Within MEAM (force field), MnFe2Ni3 (P4/nmm) is found to have a conventional cell volume of 138.8 Å³ and a number of formula units Z of 2. Within PBE, AlW2Ti (#123) is found to have a conventional cell volume (Z = 1) of 63.64 Å³ and a volume per atom of 15.91 Å³. Ni2CuSn (P4/mmm) was studied in PBEsol, where its conventional cell volume equals 51.29 Å³ and its number of atoms in the cell equals 4. ZnFe6Ta (#123) was studied in PBEsol, where its conventional cell volume (Z = 1) equals 95.43 Å³. magnesium metasilicate (MgSiO3) (#12) was studied in MACE-MPA-0 (machine-learned potential), where its conventional cell volume (20 atoms) equals 208.4 Å³ and its volume per atom equals 10.42 Å³. GaZn3La2 (#69) was studied in r²SCAN, where its conventional cell volume equals 1117 Å³, its number of formula units Z equals 8 and its volume per atom equals 23.28 Å³. Ga3AlP2As2 (#2) was studied in r²SCAN, where its conventional cell volume equals 349.9 Å³, its number of formula units Z equals 2 and its volume per atom equals 21.87 Å³. AlSi3N5 (Pm) was studied in r²SCAN, where its conventional cell volume (Z = 7) equals 659.6 Å³ and its volume per atom equals 10.47 Å³.